DFT results

1. NbMnGa [I4mm, tetragonal]: DFT-r2SCAN (remark: doubtful: it relaxed to a cell whose proportions differ from the given one's by over 8%) atomic volume 15 Å3/atom
2. Pt2AsO6 [P42/mnm, tetragonal]: DFT-r2SCAN Re(ε) at 633 nm 0.53, dielectric loss factor ε″ at 633 nm wavelength 7.7